Simulation summary

Q: What does DFT-r2SCAN give for Cs2Li2Zn3Se5 (Cm, #8)?
A: The E_f is -1.14 eV per atom.

As measured, CuAl (C2/m) has a formation enthalpy of -9.8 kcal/mol (298 K).
Task: estimate the DFT-PBEsol result for CuAl (P-6m2, #187).
Answer: E_f -0.13 eV per atom